Calculated properties

La5PdSn2 in I4/mmm
functional: PET-OMAD-S (machine-learned potential)
remark: doubtful: the cell and its end members may not have kept one structure
mixing enthalpy with respect to Pm-3m Pd<sub>3</sub>Sn and Pm-3m La<sub>3</sub>Sn: -21.43 meV atom⁻¹